Simulation summary

Mg3Ga6Al (space group Immm) by r²SCAN → volume 18 Å³/atom
Ba3Ir2Sn4 (space group #12), 193Ir Mössbauer resonance by r²SCAN → isomer shift against Ir metal (Ir) -0.32 mm/s
Hg2OTe (space group #122) by SevenNet-l3i5 (machine-learned potential) (remark: doubtful: it relaxed to a cell whose proportions differ from the given one's by over 8%) → volume 26 Å³/atom
CuLaSi2 (space group #63) by r²SCAN → unscreened plasma energy of free electrons 3.46 eV, least unscreened plasma energy over polarisations 2.37 eV, lowest plasmon 14.74 eV, plasmonic quality −ε1/ε2 at 633 nm 0.08, sunlight absorbed by an opaque piece 42 %, daylight through a 10 nm film 24 %
Ni2GaSnAl (space group P2/c), 2 + 2 superlattice by r2SCAN+rVV10 → formation energy -0.4 eV/atom
amorphous Si69Zr16Al15 oxide by r2SCAN+rVV10 (remark: a learned potential made the glass) → density 2.84 g/cm³
La3Co2Ga3 (space group C2/m) by GGA-PBEsol → net magnetic moment 0.0 μB/atom
GaNi2O4 (space group #141), Cu_Ni, 1-in-8 replacement by r²SCAN (remark: doubtful) → lattice constant a 5.792 Å, lattice constant c 8.221 Å, mean distance from the doped site to its 6 nearest neighbours 1.994 Å, change in volume per atom 0.380 %
AuSn2Sr (space group #63) by r²SCAN → interband ε2 (0.5 eV) 34, interband ε2 (0.75 eV) 24, interband ε2 (1 eV) 16, interband ε2 (1.25 eV) 21, interband ε2 (1.5 eV) 19, interband ε2 (2 eV) 13
Ba2GeSi3 (space group Fmmm) by r²SCAN → colour CIELAB (L*) 70, colour CIELAB (a*) 6, colour CIELAB (b*) 3, colour CIELAB (C*) 6
Nb3Te (space group #223) by r²SCAN → plasma energy 4.6 eV, root mean square Fermi speed 0.54 ×10⁶ m/s, coupling weighted logarithmic mean phonon energy 19 meV, coupling weighted root mean square phonon energy 20 meV, lambda times mean square phonon energy 260 meV², phonon energy below which half of lambda lies 19 meV
Ba3FeSn2O9 (space group P-3m1), Sr substituting for Ba (site 2 of 2), 1 in 9 by HISS → net spin moment of the cell 12 μB, largest spin moment on one atom 3.887 μB
TaW7 (space group #229), neutral V_W, Wyckoff 8c, x = 0.25, y = 0.25, z = 0.25, tungsten-rich by r²SCAN → unrelaxed formation energy 4.25 eV, change of net moment 0.0 μB
F6Rb2Se (space group #164) by r²SCAN → volume 17 Å³/atom
Yb2(C3H2O6)3·6H2O (space group #155) by r2SCAN+rVV10 → formation energy -1.3 eV/atom
Pmc21 InGaN2(100) [wurtzite (11-20)] on Fdd2 Sr3P4(110) by r2SCAN+rVV10 → work of separation 1.40 J/m², shortest distance across 1.76 Å, interface dipole 1.02 eV
film of cubic ZnS(110) on Si(110), coincidence cell 2 by r2SCAN+rVV10 with HSE06 band edges (remark: this method missed its lab check) → valence offset (film less substrate) -1.75 eV, conduction offset (film less substrate) 0.54 eV; vs experimental value: the interface of Si with ZnS: valence band offset 0.7 eV (in size, (111) face)
BiCa2NZn (space group #123) by r²SCAN → shear modulus 45.7 GPa, Young's modulus 112 GPa, Poisson ratio 0.22, density 5.94 g/cm³, hydrostatic bulk modulus 65.2 GPa, universal anisotropy index 0.45
Ir4LaSr (space group #216) by r²SCAN → magnetisation 0.026 T, spin polarisation at Fermi level -22 %
ordered Hf0.5Ti0.5Nb (space group #216) by r2SCAN + spin-orbit coupling → spin magnetisation 0.21 T
B2 cesium chloride, structure relaxed with r2SCAN+rVV10 by mTASK → calculated least direct gap 8.24 eV; vs experimental value: band gap 8.3 eV
Co2Hf3Pd13Sn2 (space group #12), double counting: fixed, bands: pbesol, kelvin: 600 by PBEsol+DMFT at 600 K with a fixed double counting, paramagnetic → paramagnet's gap by DMFT 0.0 eV, mass enhancement by DMFT 1.89, electronic heat capacity coefficient γ by DMFT, per formula unit 49.4 mJ/(mol K²), paramagnet's largest lasting local moment along one axis by DMFT 0.83 μB, largest instantaneous local moment along one axis by DMFT 1.59 μB
1T-NbS2 (space group P-3m1), Au substituting for Nb, 1 in 9 by r²SCAN (remark: doubtful: it includes the strain energy of another functional's geometry) → substitution energy 4.7 eV
Mo2O8PmTl (space group #126) by HSE (remark: 4f levels left out) → calculated least direct gap 4.60 eV, calculated band gap with spin-orbit coupling 4.53 eV, calculated least direct gap with spin-orbit coupling 4.55 eV
AsCeCsO5 (space group #15) by r²SCAN → electron density of states mass 47 m_e, effective density of conduction states at 300 K 8e+21 per cm³, distance to the next conduction band 0.00 eV, hole mass 2.0 m_e, hole density of states mass 7.0 m_e, effective density of valence states at 300 K 4.7e+20 per cm³
Br4Cl2CsLiSn (space group #5) by PBEsol+D3(BJ) → mean electron effective mass 0.79 m_e
Cu2TiF8 (space group C2/m) by r2SCAN+U → net magnetic moment 0.0 μB/atom
LiMgP (space group P-43m) by r2SCAN, at 300 K with vibrations → volume at 300 K with vibrations by r2SCAN 18.61 Å³ per atom
BaTl2Y (space group #123) by r²SCAN → colour CIELAB (L*) 82, colour CIELAB (a*) -1, colour CIELAB (b*) 6, colour CIELAB (C*) 6
MnS4Si (space group #12) by r2SCAN+rVV10 → Curie Weiss temperature 26 K
Ga2LaNiPt (space group #129) by r²SCAN → mean Bader basin volume (La) 21.0 Å³, mean Bader basin volume (Ni) 16.7 Å³, mean Bader basin volume (Pt) 21.9 Å³, mean Bader basin volume (Ga) 15.6 Å³
Ba4Ga2O7 (space group P21/c), Cl on O's site, site 4e at 0.01 0.66 0.18, in the growth that favours it most by r2SCAN with HSE06 band edges → formation energy with Fermi level at valence band top (charge -1) 7.09 eV